Mo₂Rh₂Pt₅ (C2/m) | PET-OMat-S (machine-learned potential) | volume: 15.1 A^3/atom
NaY(NH₂)₄ (Cc) | HSE06 | computed direct band gap: 4.49 eV | computed band-gap energy (incl. SOC): 4.41 eV
Cd₂AsCl₂ (P2₁/c) | r²SCAN+rVV10 | elastic constant C44: 17.5 GPa | elastic constant C55: 16.5 GPa | elastic constant C66: 15.5 GPa | elastic constant C15: 1.2 GPa | elastic constant C25: 0.3 GPa | elastic constant C35: 5.0 GPa
Eu(SeO₃)Br (Pnma) | r2SCAN | computed band gap: 0.39 eV
strontia (P6₃/mmc) | HSE06 | computed band gap: 4.53 eV [expt.: SrO (Fm-3m): band gap = 5.8 eV]
SnGe₃ (Cm), substitutional bismuth on the germanium site (BiGe) (site 10 of 12), 1 out of 36 | PBEsol | substitution energy E_sub: 0.74 eV
Co₂Al₂Ge (P3̄m1) | PBEsol+DMFT | largest screened d-shell local moment in the paramagnetic phase: 0.126 μB | largest instantaneous d-shell magnetic moment: 1.330 μB | mass enhancement m*/m: 1.296
YbRhSn (P6̄2m) | r2SCAN | abs. cross section per particle volume (small sphere in water, 400–700 nm): 20 μm²/μm³ | abs. cross section per particle volume (small sphere in water, 700–1350 nm): 5.1 μm²/μm³
TiGeAs (P4/nmm) | MACE-MPA-0 (machine-learned potential) | lowest optical phonon frequency at Γ (imaginary shown as negative): 115.0 cm⁻¹
Mg₆PdO₈ (Fm3̄m), temperature: 300 K | r2SCAN | lattice thermal conductivity (kL): 17 W/m·K | κL (isotopically pure): 18 W/m·K | κ_lat (grain size 100 nm): 10 W/m·K | lattice thermal diffusivity: 5.7 mm²/s | isochoric heat capacity per unit volume: 3.05 MJ/(m³ K) | heat-capacity-weighted anharmonic phonon linewidth as a percentage of frequency: 0.91
Gd₁₂Al₁₂O₃₅ (Pm) | r2SCAN (remark: the magnetic order is undecided) | net magnetization: 0.00 μB/atom
Rb₂CeAcTe₄ (P2/m) | r²SCAN+rVV10 | net magnetization: 0.00 μB/atom